DFT results

According to DFT-r2SCAN, YNiSi2 (space group Amm2, no. 38) has a unit cell volume (Z = 2) of 152.9 Å³ and a volume per atom of 19.12 Å³. At the DFT-r2SCAN level, NbTiMo2 (space group Imm2, no. 44) shows a volume of the conventional unit cell of 130.4 Å³ and a number of formula units Z of 2. According to r2SCAN+rVV10, MgRhBi (space group F-43m, no. 216) has a unit cell volume of 253.8 Å³ and a number of atoms in the cell of 12. According to r2SCAN+rVV10, LaAsP4 (space group P21/m, no. 11) has a unit cell volume of 272.0 Å³ and a number of formula units Z of 2. According to DFT-HSE06, HfNbSi (space group Ima2, no. 46) has a unit-cell volume (Z = 4) of 207.3 Å³. At the PET-MAD-S 1.6 (machine-learned potential) level, HfTiGe2O8 (space group Immm, no. 71) shows a unit-cell volume of 249.9 Å³ and a number of formula units Z of 2. According to PBE+U, Li4Cr3NiO8 (space group C2/m) has a unit cell volume (32 atoms) of 290.9 Å³. At the DFT-PBEsol level, MnP-type palladium monogermanide shows a conventional cell volume (8 atoms) of 126.5 Å³. According to DFT-r2SCAN, open-framework Si (Si24) (space group Cmcm) has a unit cell volume (24 atoms) of 520.9 Å³. At the DFT-r2SCAN level, Ti4Fe3RuRh3Sn4 (space group P-43m) shows a volume of the unit cell (Z = 1) of 238.4 Å³. At the DFT-PBEsol level, Y2NiGe6 (space group Amm2) shows a unit cell volume (18 atoms) of 335.5 Å³. According to r2SCAN+rVV10, Ta2WO7 (space group P-1, no. 2) has a cell volume V (Z = 4) of 465.2 Å³. According to DFT-r2SCAN, Hf4CuZnGa2 (space group R-3m, no. 166) has a volume of the unit cell (hexagonal axes, 24 atoms) of 420.8 Å³. At the PET-OMAD-S (machine-learned potential) level, CsCl-type AgZn shows a volume of the unit cell of 30.23 Å³, a number of formula units Z of 1 and a volume per atom of 15.11 Å³. According to DFT-HSE06, KIrF6 (space group R-3m) has a unit cell volume (hexagonal axes, Z = 3) of 387.0 Å³. According to SevenNet-0 (machine-learned potential), Ag5SbS4 (space group Cmc21, no. 36) has a cell volume (40 atoms) of 907.5 Å³. At the PBE+D3(BJ) level, HfSnSe4 (space group P2/m) shows a cell volume V of 151.1 Å³ and a number of formula units Z of 1. According to DFT-PBEsol, Pb2SnS3 (space group P-3m1, no. 164) has a unit cell volume (6 atoms) of 150.3 Å³. According to r2SCAN+rVV10, LiHfZrRh2CuSn2 (space group R3m, no. 160) has a cell volume V (hexagonal axes) of 394.3 Å³ and a number of formula units Z of 3. According to HSE06+D3, CdInGaS4 (space group R3m, no. 160) has a unit cell volume (hexagonal axes) of 469.1 Å³ and a number of formula units Z of 3. According to DFT (LDA), CdIrLi2 (space group I4/mmm, no. 139) has a unit-cell volume (Z = 2) of 109.2 Å³. At the r2SCAN+rVV10 level, Cs2AgPdBr5 (space group P4/mmm, no. 123) shows a unit-cell volume (9 atoms) of 300.7 Å³ and a volume per atom of 33.41 Å³. At the DFT-r2SCAN level, CsGaSe2 (space group C2/c, no. 15) shows a cell volume V of 559.8 Å³ and a number of formula units Z of 4. According to PET-MAD (a learned potential that was trained on r2SCAN), at its own relaxed structure and not DFT's, MnP-type iridium monosilicide has a conventional cell volume (8 atoms) of 115.2 Å³.